RbYS₂(112̄0) (R3̄m)/Sr₂ZnN₂(001) (I4/mmm) by r²SCAN+rVV10 → work of separation 0.75 J/m², shortest distance across 2.34 Å, interface dipole 1.72 eV
red lead (100) (Pbam)/scandium oxide (100) (Ia3̄) by r²SCAN+rVV10 → work of separation 1.44 J/m², shortest distance across 2.07 Å, interface dipole 0.141 eV